{"compound": "TeSeO", "space_group": "P2_1/m", "method": "r²SCAN + SOC", "undoped electrical conductivity over relaxation time at 900 K [×10¹⁸ per Ω m s]": 0.0017}
{"compound": "LaSn3 contact to InAlP2(001)", "method": "DFT-r2SCAN", "interface energy [J/m²]": -0.02}
{"compound": "SrLaMgTaO6", "space_group": "Pc", "system": "Zr on La's site", "method": "r²SCAN with HSE06 band edges", "full width at half maximum of the emission band at room temperature for hole capture at charge 0 [eV]": 0.67}
{"compound": "BaZrN2", "space_group": "P4/nmm", "system": "holes", "method": "r²SCAN + SOC", "maximum power factor divided by relaxation time at room temperature [×10¹⁰ W/(m K² s)]": 23, "maximum power factor divided by relaxation time at 600 K [×10¹⁰ W/(m K² s)]": 62, "maximum power factor divided by relaxation time at 900 K [×10¹⁰ W/(m K² s)]": 96}